First-principles data

PdIr3Si4 (space group Pm) was studied in DFT (r2SCAN), where its L* equals 71, its a* value equals 0.00, its b* (CIELAB color) equals -1 and its CIELAB chroma equals 1. Within DFT (r2SCAN), IrCs4O6 (space group R-3c) is found to have a minimum Ir–O interatomic distance of 1.88 angstrom and a minimum Cs–O interatomic distance of 2.88 angstrom. Within r2SCAN with spin–orbit coupling, SnGa2Te (space group I-42d) (remark: The undoped crystal's own electrons and holes change the coefficient by 10 μV/K or more up to 10¹⁹ per cm³ at 600 K and up to 10¹⁹ at 900 K, and the second set's often at heavier doping and lower temperature too. Those values, of which some even have their sign reversed, hang on the gap, and on giving electrons and holes the same relaxation time. r2SCAN usually makes a gap too narrow. HSE06 gives these bands a gap of 0.56 eV) is found to have an intrinsic charge-carrier density (ni, 300 K) of 1.4e+16 cm⁻³, an intrinsic charge-carrier density (ni, 600 K) of 4.1e+17 cm⁻³ and an intrinsic charge-carrier density (ni, 900 K) of 2.8e+18 cm⁻³. Within GW (G₀W₀@PBEsol), AgCsS3 (space group C2/c) ((001) plane strained biaxially by +2%, remaining dimensions unchanged) is found to have a computed electronic band gap of 2.85 eV. Cu2PdSe4 (space group Imma) was studied in DFT (r2SCAN), where its reflectivity (450 nm) equals 52 %, its reflectivity (550 nm) equals 58 %, its reflectivity (633 nm) equals 57 % and its reflectivity (650 nm) equals 57 %. Within DFT (r2SCAN), Ga3MnV12 (space group Pmmm) is found to have a D(EF) of 0.88 per eV per atom. An excess electron self-trapped as a small polaron in half-Heusler CoHfSb was studied in DFT (r2SCAN) (remark: no self-trapped carrier was found), where its self-trapping energy equals 0.00 eV. Within r2SCAN+rVV10, R-3 Mo3Te4(01-12) on P42/nmc ZrO2(100), fit 2 (remark: this method failed a lab check: work of separation) is found to have a work of interfacial separation of 0.404 J m⁻². Within DFT (r2SCAN), Cs4BeAs2 (space group R-3m) is found to have a cell volume per atom of 43.6 Å3/atom. ZnLiRbF6 (space group P312) was studied in DFT (r2SCAN) (remark: doubtful: a missing or small moment may come from starting with too little spin, or none), where its frequency of the lowest Γ-point optical mode (negative values denote imaginary frequencies) equals 63.53 cm⁻¹. Cd2OS (space group P3m1) was studied in SevenNet-l3i5 (machine-learned potential), where its frequency of the lowest Γ-point optical mode (negative values denote imaginary frequencies) equals 42.93 cm⁻¹. Within DFT (LDA), the RuTiP(10-10) surface (space group P-62m) (film 21.5 angstroms in thickness) (remark: doubtful: it includes the strain energy of another functional's geometry) is found to have an E_surf of 2.77 J m⁻². PdNiCo2 (space group P4/nmm) was studied in DFT (r2SCAN), where its net magnetization equals 1.21 μB per atom. nickel(II) nitrate (space group Pmn21) was studied in r2SCAN+U, where its energy above the convex hull equals 26 meV atom⁻¹ and its ρ equals 2.62 g cm⁻³. SnGa2PdCa (space group I4mm) (in the CaPdGa2Ge lattice) was studied in hybrid DFT (HSE06), where its frequency of the lowest Γ-point optical mode (negative values denote imaginary frequencies) equals 81.60 cm⁻¹. Within r2SCAN+rVV10, NbRuIrCo (space group Pmmm) is found to have an electronic DOS in a window of about ±0.2 eV centered on the Fermi energy of 0.769 states/eV per atom and an average band velocity magnitude at EF of 4.303 10⁵ m/s. Within r2SCAN+rVV10, SrBa2SbN (space group P4/mmm) is found to have a bulk modulus of 45 GPa. Within r2SCAN+rVV10, GaCa5Cl5 (space group C2/m) is found to have an electron effective mass in a direction tilted 8 degrees from the c axis of 0.34 m0, an electron eff. mass (8° off the (100) normal) of 0.48 m0 and an electron effective mass along b of 1.5 m0. Within DFT (r2SCAN), CaAlO4B (space group Ccc2) (600 K) is found to have a median phonon MFP for thermal transport of 8.5 nm, a median heat-carrier speed of 3.3 km/s and a τ_median of heat-conducting phonons of 2.4 ps. Al2Zn3Sr4Si18 (space group P23) (spin-unpolarized) was studied in DFT (r2SCAN), where its cell volume per atom equals 20.9 Å3/atom. ThCaK2O4 (space group P2/m) was studied in DFT (r2SCAN), where its me* along [101] equals 0.55 m0, its electron effective mass along b equals 0.71 m0 and its electron effective mass at 4° from [10−1] equals 1.2 m0. Hf5Ti11O32 (space group I-4m2) was studied in r2SCAN+rVV10, where its ρ equals 5.51 g cm⁻³, its ΔE vs. competing phases equals 43 meV atom⁻¹ and its cohesive energy Ec equals 7.21 eV atom⁻¹. In3Rh7 (space group C2/m) was studied in DFT (r2SCAN), where its number of electrons in occupied 4d states per Rh atom equals 8.3, its normalized first moment of the occupied Rh 4d projected density of states about EF equals -2.27 eV, its number of electrons in occupied 5s states per In atom equals 1.0, its normalized first moment of the occupied In 5s projected density of states about EF equals -6.57 eV, its number of electrons in occupied 5p states per In atom equals 2.0 and its normalized first moment of the occupied In 5p projected density of states about EF equals -3.68 eV. Within DFT (r2SCAN), potassium hexafluororuthenate(V) (space group R-3m) is found to have an average QTAIM atomic volume of K of 19.2 Å³, an average QTAIM atomic volume of Ru of 9.3 Å³ and an average QTAIM atomic volume of F of 15.1 Å³.